DFT-r2SCAN run on ZnFe4 [I4/m, #87] finished: average net Bader charge per Fe atom = 0.04 e, average net Bader charge per Zn atom = -0.15 e
r2SCAN+rVV10 run on WSe2(0001) [P63/mmc]/Mg2Sn(111) [Fm-3m] stack finished: work of separation per unit area = 0.40 J/m², shortest distance across the interface = 2.93 Å, interface dipole (ID) = 0.63 eV
r2SCAN+rVV10 run on hexagonal Sb2Te finished: average linear thermal expansion coefficient at room temperature = 14.7 ×10⁻⁶ K⁻¹, αL (full QHA, 300 K) = 18.1 ×10⁻⁶ K⁻¹, electronic thermal expansion coefficient αel = -0.1 ×10⁻⁶ K⁻¹, average Gruneisen parameter at room temperature = 1.07, isochoric temperature derivative of pressure at room temperature = 1.4 MPa/K, volumetric expansion from zero-point vibrations relative to the static lattice = 0.23 % of volume
DFT-r2SCAN run on caesium lanthanum sulfate [P21/c, #14], (10-1)-oriented surface, terminated by a half layer of O, with a half layer of O, a half layer of O, S, a half layer of O, CsLaO, S, O, O, O, O, O, O, S, CsLaO and 2 O beneath finished: surface energy γ = 0.3 J/m²
DFT-r2SCAN run on Rh5TaTi6 [Immm, #71] finished: reflectance at 450 nm = 48 %, reflectance at 550 nm = 62 %, reflectance at 633 nm = 65 %, reflectance at 650 nm = 65 %
DFT-HSE06 run on RuNiCsBr6 [P312, #149] finished: calculated Eg (direct) = 1.96 eV
DFT-r2SCAN run on Cs2TiMo3O12 [P321] finished: ρ_calc = 3.42 g/cm3, signed distance to the hull of all other phases (positive above) = 33 meV per atom, E_coh = 5.54 eV per atom
r2SCAN+U run on CoFrPO4 [Pna21, #33] finished: asymptotic Curie temperature = -7.7 K